With r2SCAN, we obtain for CaNiPN (P4/nmm) a n(Ni 3d) per atom summed over filled states of 8.9, a DOS-weighted average of E − EF over occupied Ni 3d states of -2.86 eV, a n(P 3p) per atom summed over filled states of 3.3, a DOS-weighted average of E − EF over occupied P 3p states of -5.49 eV, a n(N 2p) per atom summed over filled states of 4.5 and a DOS-weighted average of E − EF over occupied N 2p states of -3.91 eV.

Calculations on Sn8Au2Pd3 (Cmmm) with r2SCAN yield a n(Sn 5p) per atom summed over filled states of 2.5 and a DOS-weighted average of E − EF over occupied Sn 5p states of -3.68 eV.

Calculations on MoHf4Ge3 (I4/mcm) with r2SCAN yield a n(Hf 5d) per atom summed over filled states of 3.1, a DOS-weighted average of E − EF over occupied Hf 5d states of -2.28 eV, a n(Mo 4d) per atom summed over filled states of 5.2, a DOS-weighted average of E − EF over occupied Mo 4d states of -2.35 eV, a n(Ge 4s) per atom summed over filled states of 1.2 and a DOS-weighted average of E − EF over occupied Ge 4s states of -9.44 eV.

With r2SCAN, we obtain for TaIr3Ba4O12 (R-3m) a n(Ba 5p) per atom summed over filled states of 5.9, an occupied Ba 5p band center relative to the valence band maximum of -12.30 eV, a n(Ir 5d) per atom summed over filled states of 6.8, an occupied Ir 5d band center relative to the valence band maximum of -3.76 eV, a n(Ta 5d) per atom summed over filled states of 2.4 and an occupied Ta 5d band center relative to the valence band maximum of -5.33 eV.

Calculations on Fe2BaSi2 (I4/mmm) with r2SCAN yield a n(Ba 5p) per atom summed over filled states of 6.0, a DOS-weighted average of E − EF over occupied Ba 5p states of -13.45 eV, a n(Fe 3d) per atom summed over filled states of 6.9, a DOS-weighted average of E − EF over occupied Fe 3d states of -2.41 eV, a n(Si 3p) per atom summed over filled states of 3.4 and a DOS-weighted average of E − EF over occupied Si 3p states of -2.72 eV.

With r2SCAN+rVV10, we obtain for C14H14Br2NbO4 (C2/c) a n(O 2p) per atom summed over filled states of 4.3, an occupied O 2p band center relative to the valence band maximum of -4.90 eV, a n(Br 4p) per atom summed over filled states of 5.4 and an occupied Br 4p band center relative to the valence band maximum of -2.40 eV.

Calculations on RhNiYGe2 (I-4m2) with r2SCAN yield a n(Ge 4s) per atom summed over filled states of 1.3, a DOS-weighted average of E − EF over occupied Ge 4s states of -9.62 eV, a n(Ge 4p) per atom summed over filled states of 3.0 and a DOS-weighted average of E − EF over occupied Ge 4p states of -3.79 eV.

Calculations on LuScS2Cl2 (Pmm2) with r2SCAN+rVV10 yield a n(Cl 3p) per atom summed over filled states of 5.4 and an occupied Cl 3p band center relative to the valence band maximum of -2.72 eV.

Calculations on PtSc6As2S3 (C2/m) with r2SCAN yield a n(As 4p) per atom summed over filled states of 4.1, a DOS-weighted average of E − EF over occupied As 4p states of -3.25 eV, a n(S 3p) per atom summed over filled states of 4.8 and a DOS-weighted average of E − EF over occupied S 3p states of -5.16 eV.

Calculations on VNbTa2 (P4/mmm) with r2SCAN yield a n(Ta 5d) per atom summed over filled states of 4.0, a DOS-weighted average of E − EF over occupied Ta 5d states of -1.85 eV, a n(Nb 4d) per atom summed over filled states of 4.4, a DOS-weighted average of E − EF over occupied Nb 4d states of -1.77 eV, a n(V 3d) per atom summed over filled states of 3.8 and a DOS-weighted average of E − EF over occupied V 3d states of -1.57 eV.

Calculations on Pd2CuBr6 (C2/c) with r2SCAN+U+rVV10 yield a n(Cu 3d) per atom summed over filled states of 9.6, an occupied Cu 3d band center relative to the valence band maximum of -3.30 eV, a n(Pd 4d) per atom summed over filled states of 8.9, an occupied Pd 4d band center relative to the valence band maximum of -2.06 eV, a n(Br 4p) per atom summed over filled states of 5.3 and an occupied Br 4p band center relative to the valence band maximum of -2.73 eV.

Calculations on Be2KH5 (C2) with r2SCAN yield a n(K 3p) per atom summed over filled states of 6.0, an occupied K 3p band center relative to the valence band maximum of -12.09 eV, a n(H 1s) per atom summed over filled states of 1.1 and an occupied H 1s band center relative to the valence band maximum of -2.37 eV.